DFT results

According to EAM (force field), Ta4NiPt in #97 has a unit cell volume of 199.8 Å³ and a number of atoms in the cell of 12.
At the r2SCAN level, rock-salt ZnO in Fm-3m shows a volume of the unit cell (8 atoms) of 78.32 Å³.
According to PBE0, Li7AlNb2O10 in P-1 has a cell volume V (Z = 1) of 176.8 Å³.
According to PBEsol, ilmenite-type ZnTiO3 in R-3 has a volume of the unit cell (hexagonal axes) of 307.4 Å³, a number of formula units Z of 6 and a volume per atom of 10.25 Å³.
At the PBE level, MnRhGe in #62 shows a volume of the conventional unit cell of 176.8 Å³ and a number of atoms in the cell of 12.
At the MACE-MPA-0 (machine-learned potential) level, GeLu2TiO6 in #146 shows a cell volume (hexagonal axes) of 395.5 Å³ and a number of formula units Z of 3.
According to r2SCAN, Ca2MgAl3 in P63/mmc has a conventional cell volume of 271.6 Å³ and a number of formula units Z of 2.
At the HISS level, stannite Ag2CoSnS4 shows a conventional cell volume (16 atoms) of 366.0 Å³.
At the PBE level, CsTl4I5 in C2/m shows a conventional cell volume of 960.8 Å³, a number of atoms in the cell of 20 and a volume per atom of 48.04 Å³.
At the r2SCAN+rVV10 level, La5AuTe4 in #139 shows a volume of the unit cell of 661.8 Å³ and a number of formula units Z of 2.
According to r2SCAN+U, MnTiO4 in #31 has a cell volume V of 118.3 Å³ and a number of formula units Z of 2.
At the r2SCAN level, SrC2 in C2/m shows a cell volume of 232.9 Å³ and a number of formula units Z of 4.